TaW2ReP4 (P-6m2) | hybrid DFT (HSE06) (remark: doubtful: it includes the strain energy of another functional's geometry) | formation energy from the elements: -0.54 eV atom⁻¹
Pa2Ru6P (Fm-3m) | DFT (r2SCAN) | formation energy from the elements: -0.61 eV atom⁻¹